Computed values

At the the study of adsorption in HSE06+D4 (starting from r²SCAN's structures) level, a half-Heusler HfRhBi(100) slab shows an adsorption energy of H by HSE06+D4 of -0.46 eV, an adsorption energy of CO by HSE06+D4 of -1.79 eV and an adsorption energy of H less that of CO by HSE06+D4 of 1.34 eV.